Computed values

Task: estimate the r2SCAN+rVV10 result for lanthanum gallium antimonide (LaGaSb₂) (space group C222₁).
Answer: wavelength at the reflectance minimum 650 nm and reflectance at the dip minimum 47 %

Q: What does r2SCAN give for intermetallic Sc₄Ru₅Al (space group P4/mmm)?
A: The wavelength at the reflectance minimum is 600 nm and the reflectance at the dip minimum is 34 %.

Task: estimate the r2SCAN result for intermetallic BaSrPdPt (space group Amm2).
Answer: wavelength at the reflectance minimum 400 nm and reflectance at the dip minimum 40 %

Q: What does r2SCAN give for intermetallic Ba₃MgZn₂ (space group P4/mmm)?
A: The wavelength at the reflectance minimum is 670 nm and the reflectance at the dip minimum is 51 %.

Q: What does r2SCAN+rVV10 give for yttrium palladium telluride (Y₂PdTe) (space group Cmcm)?
A: The wavelength at the reflectance minimum is 410 nm and the reflectance at the dip minimum is 30 %.

Q: What does r2SCAN give for nickel silver silicide (Ni₃AgSi₆) (space group R3̄m)?
A: The wavelength at the reflectance minimum is 460 nm and the reflectance at the dip minimum is 46 %.

Q: What does r2SCAN give for intermetallic Sc₅ZrPt₆ (space group Immm)?
A: The wavelength at the reflectance minimum is 450 nm and the reflectance at the dip minimum is 14 %.

Task: estimate the r2SCAN result for intermetallic LaAgZnAl (space group F4̄3m).
Answer: wavelength at the reflectance minimum 420 nm and reflectance at the dip minimum 48 %